Simulation summary

crystal & symmetry & case & functional & surface energy σ [J/m^2] \\
\hline
antiperovskite InLa₃N & Pm3̄m & (110) slab, terminated by a half-occupied layer of La over LaInN & r2SCAN+rVV10 & 1.18 \\
tetragonal Mn-Ga compound MnGa₃ & P4₂/mnm & (100) slab & DFT (r2SCAN) & 1.11 \\
VPt3 & P63/mmc & (10-13) surface & DFT (r2SCAN) & 1.94 \\
orthorhombic Y-Rh-Ga compound YRhGa & Pnma & (001) slab, terminated by Ga over Rh & DFT (r2SCAN) & 1.63 \\
Sr4CeO6 & R-3c & (10-11) surface & DFT (r2SCAN) & 0.77 \\
orthorhombic thorium ruthenium silicide (Th₂RuSi₃) & Imm2 & (105) slab & DFT (r2SCAN) & 1.36 \\
tetragonal magnesium cadmium sulfide (MgCd₃S₄) & I4̄2m & (001) slab & DFT (r2SCAN) & 0.66 \\
hexagonal Ba-Bi compound Ba₅Bi₃ & P6₃/mcm & (101̄1) slab, terminated by Bi over a half-occupied layer of Ba and Ba & r2SCAN+rVV10 & 0.65 \\